DFT results

## Ti₄CON₂ (#10)
r2SCAN meta-GGA results
interband ε2 (0.5 eV): 60
interband ε2 (0.75 eV): 32
interband ε2 (1 eV): 23
interband ε2 (1.25 eV): 24
interband ε2 (1.5 eV): 16
interband ε2 (2 eV): 8.5

## Ac2FeInO6 (C2/m)
r2SCAN+U shifted to the HSE06 gap results
onset of direct absorption at 1 per μm: 3.88 eV
calculated onset above band gap: 0.42 eV
onset of direct absorption at 10 per μm: 4.57 eV
direct absorption at 589 nm: 0.00 per μm
efficiency of an ideal solar cell 0.5 μm thick by direct absorption: 0.2 %

## cubic LaAlO₃ (#221)
G0W0+BSE results
reflectance at 589 nm: 13.85 %
refractive index at 589 nm: 2.186
expt.: LaAlO3 (phase not stated): refractive index = 4.98 (at 299792 nm, at 1 THz)

## InSe₃ (#1)
r2SCAN + SOC results
remark: The undoped crystal's own electrons and holes change the coefficient by 10 μV/K or more up to 10¹⁹ per cm³ at 900 K, and the second set's often at heavier doping and lower temperature too. Those values, of which some even have their sign reversed, hang on the gap, and on giving electrons and holes the same relaxation time. r2SCAN usually makes a gap too narrow. HSE06 gives these bands a gap of 1.40 eV
undoped Seebeck coefficient (best conducting, 600 K): -468 μV/K
undoped Seebeck coefficient (best conducting, 900 K): -332 μV/K
undoped Seebeck coefficient (second, 600 K): -555 μV/K
undoped Seebeck coefficient (second, 900 K): -428 μV/K
undoped Seebeck coefficient (third, 600 K): -354 μV/K
undoped Seebeck coefficient (third, 900 K): -149 μV/K

## Sr₂Ir₃ZnSn₄ (#115)
r2SCAN meta-GGA results
mean Bader basin volume (Sr): 18.9 Å³
mean Bader basin volume (Ir): 27.9 Å³
mean Bader basin volume (Zn): 17.5 Å³
mean Bader basin volume (Sn): 22.0 Å³

## B2 HoRh(111) on top of rhombohedral GeSb₂Te₄(0001)
r2SCAN+rVV10 results
shortest distance across: 2.60 Å
interface dipole: -1.62 eV

## Sr2CuGaO3S (P4/nmm)
r2SCAN meta-GGA results
electrons per atom (filled shells, Cu 3d): 9.8
band centre from the valence band top (filled shells, Cu 3d): -2.06 eV
electrons per atom (filled shells, Ga 4s): 0.5
band centre from the valence band top (filled shells, Ga 4s): -7.59 eV
electrons per atom (filled shells, Ga 4p): 0.8
band centre from the valence band top (filled shells, Ga 4p): -5.09 eV

## C₁₆H₁₇BrN₂O₄ (#2)
HSE06 hybrid DFT results
calculated band gap: 3.3 eV

## Mg₃ZnAl (#12)
r2SCAN meta-GGA results
width of hyperbolic range: 0.00 eV
mean interband ε2 from 800 to 2500 nm: 57

## Mg₃Cr₂O₈ (#20)
r2SCAN+U results
elastic constant (C11): 203 GPa
elastic constant (C12): 71.0 GPa
elastic constant (C13): 73.6 GPa
elastic constant (C22): 228 GPa
elastic constant (C23): 80.7 GPa
elastic constant (C33): 205 GPa

## LaPt₃B (#74)
r2SCAN meta-GGA results
energy of formation: -0.9 eV per atom

## Ti₃SiC₂ MAX phase, (0001) facet, Ti termination above C
r2SCAN meta-GGA results
work function: 4.7 eV
expt.: Ti3SiC2 (P63/mmc): work function = 5.07 eV

## CuSiAsS (R3m)
r2SCAN meta-GGA results
energy above hull: 0.0 meV/atom
cohesive energy: 3.95 eV/atom
density: 4.34 g/cm³

## Ba₃Ag₄In₂ (#12)
r2SCAN meta-GGA results
unscreened plasma energy of free electrons: 2.85 eV
least unscreened plasma energy over polarisations: 2.16 eV
lowest plasmon: 8.06 eV
plasmonic quality −ε1/ε2 at 633 nm: 0.64
sunlight absorbed by an opaque piece: 39 %
daylight through a 10 nm film: 41 %

## LaNi2BiAs (P4/nmm), (100) surface, 6.6 Å film
r2SCAN meta-GGA results
remark: doubtful: the cells may differ in a second way, such as a distortion that only some of them made, so their differences needn't come from the stated change
work function: 3.8 eV

## BaAuZn₂Sn (#107)
vdW-DF3-opt1 results
remark: doubtful: it includes the strain energy of another functional's geometry
energy of formation: -0.5 eV per atom